Compound; Symmetry; Method; Result
VCo2Al; Fm-3m, No. 225; BLYP; "unit cell volume 196.7 Å³; number of formula units Z 4"
Cs2LiCrF6; P-3m1, No. 164; PBE0-1/3; "volume of the unit cell 173.9 Å³; number of atoms in the cell 10"
LiCuHPS4; P1, No. 1; PBEsol; cell volume V (8 atoms) 137.8 Å³
Ti3PtAl4; Pm, No. 6; PET-OMAD-S (machine-learned potential); "unit cell volume 122.3 Å³; number of formula units Z 1"
Li3AgTe; P63/m; PBEsol; "cell volume V (Z = 2) 216.7 Å³; volume per atom 21.67 Å³"
Cd2Al3; P-3m1; r2SCAN; "unit cell volume 106.5 Å³; number of atoms in the cell 5"
Tl3CoF6; R-3m, No. 166; r²SCAN+U; "unit cell volume (hexagonal axes) 565.8 Å³; number of atoms in the cell 30"
MoSSe; P-6m2, No. 187; r²SCAN+D3(BJ); "unit-cell volume 114.8 Å³; number of formula units Z 2; volume per atom 19.13 Å³"